At the r2SCAN meta-GGA level, KMoBr6 [R-3m] (remark: another spin order may be lower) shows a magnetic moment of 1.00 μB/formula unit.

According to r2SCAN meta-GGA, BaMnCuAs2 [P42/mmc] has a total spin moment of 4.0 μB per formula unit.